First-principles data

According to RPBE, zinc-blende carborundum has a cell volume V of 85.68 Å³ and a number of atoms in the cell of 8.
At the r²SCAN level, Zn6Mn (space group Fm-3m) shows a cell volume V (28 atoms) of 420.6 Å³ and a volume per atom of 15.02 Å³.
At the PBEsol level, Bi3LiO5 (space group I23) shows a cell volume V of 1060 Å³ and a number of atoms in the cell of 72.
At the r²SCAN level, CdNa2O2 (space group P21/c) shows a cell volume V (Z = 4) of 294.2 Å³.
At the SevenNet-l3i5+D3(BJ) (machine-learned potential) level, Al2YLaO6 (space group R32) shows a cell volume V (hexagonal axes, 30 atoms) of 317.8 Å³.
According to vdW-DF3-opt2, caesium silver bismuth chloride double perovskite has a cell volume V (Z = 4) of 1234 Å³.
According to r²SCAN, IrPrSi (space group P4/nmm) (remark: doubtful: it relaxed to a cell whose proportions differ from the given one's by over 8%) has a cell volume V (Z = 2) of 127.4 Å³.
At the r²SCAN level, Ni5Ir4 (space group I4/mmm) shows a cell volume V (Z = 2) of 220.6 Å³.
According to SevenNet-l3i5 (machine-learned potential), GeSiCSn (space group P3m1) has a cell volume V of 150.3 Å³, a number of formula units Z of 2 and a volume per atom of 18.78 Å³.
At the r²SCAN level, Ga2PtGeS4 (space group P1) shows a cell volume V (8 atoms) of 154.6 Å³.
According to r²SCAN+D4, Ga2Te5 (space group I4/m) has a cell volume V (Z = 2) of 444.9 Å³ and a volume per atom of 31.78 Å³.
At the r²SCAN level, calcite-type indium(III) borate shows a cell volume V (hexagonal axes, Z = 6) of 314.8 Å³.
At the PBE level, VBaLiS4 (space group I222) shows a cell volume V (14 atoms) of 363.9 Å³.
At the r²SCAN level, Re12Fe17 (space group I-43m) shows a cell volume V (Z = 2) of 792.3 Å³ and a volume per atom of 13.66 Å³.
According to LDA, Ga2Al3As5 (space group R3m) has a cell volume V (hexagonal axes) of 670.0 Å³ and a number of atoms in the cell of 30.
According to PBE, Co3VTa2 (space group R-3m) has a cell volume V (hexagonal axes) of 237.8 Å³ and a number of formula units Z of 3.
At the MACE-MPA-0 (machine-learned potential) level, TiGe2SiO8 (space group Pmmn) shows a cell volume V (24 atoms) of 227.8 Å³ and a volume per atom of 9.490 Å³.
According to r²SCAN+rVV10, C7H13InO2 (space group P-1) has a cell volume V of 429.6 Å³, a number of atoms in the cell of 46 and a volume per atom of 9.340 Å³.
At the SevenNet-0+D3(BJ) (machine-learned potential) level, AlBiO3 (space group R3m) shows a cell volume V (hexagonal axes, Z = 3) of 166.4 Å³.
According to r²SCAN+rVV10, AlGaTe3 (space group Pcca) has a cell volume V of 663.6 Å³, a number of formula units Z of 4 and a volume per atom of 33.18 Å³.
At the r²SCAN level, BeZnS2 (space group Pmn21) shows a cell volume V (8 atoms) of 134.8 Å³.
At the PBE level, In3Sb2As (space group P3m1) shows a cell volume V of 205.1 Å³ and a number of formula units Z of 1.
At the r²SCAN level, MgSc2Ga2O7 (space group P63mc) shows a cell volume V (24 atoms) of 267.1 Å³.
According to r²SCAN, La2BaS4 (space group Fd-3m) has a cell volume V of 1891 Å³ and a number of atoms in the cell of 56.
At the r²SCAN level, NbTaTiHf (space group P4mm) shows a cell volume V (4 atoms) of 76.16 Å³.
At the SevenNet-l3i5 (machine-learned potential) level, NaCu2 (space group P6/mmm) shows a cell volume V of 47.09 Å³ and a number of atoms in the cell of 3.
At the r²SCAN+rVV10 level, Sb3O2S2 (space group C2/m) shows a cell volume V (14 atoms) of 285.3 Å³ and a volume per atom of 20.38 Å³.
At the r²SCAN level, TaMnRuGa (space group F-43m) shows a cell volume V (16 atoms) of 233.8 Å³ and a volume per atom of 14.61 Å³.
At the r²SCAN+rVV10 level, CsCu2Si (space group P63/mmc) shows a cell volume V of 190.6 Å³, a number of atoms in the cell of 8 and a volume per atom of 23.82 Å³.
At the r²SCAN+rVV10 level, PdSeS (space group P212121) shows a cell volume V (Z = 4) of 246.4 Å³.
According to PBEsol, AlCuIrNb (space group P42/mmc) has a cell volume V (8 atoms) of 116.0 Å³.
At the r²SCAN level, Cu2CaO4 (space group I41/a) shows a cell volume V (28 atoms) of 305.8 Å³ and a volume per atom of 10.92 Å³.